crystal	system	theory	remark	luminescence band width at 300 K for capture of a hole by the defect with charge +1 [eV]
clinoenstatite (magnesium metasilicate)	Si antisite on the Mg site, Wyckoff 4e, x = 0.24, y = 0.01, z = 0.46	HSE06	further charges may be stable	0.99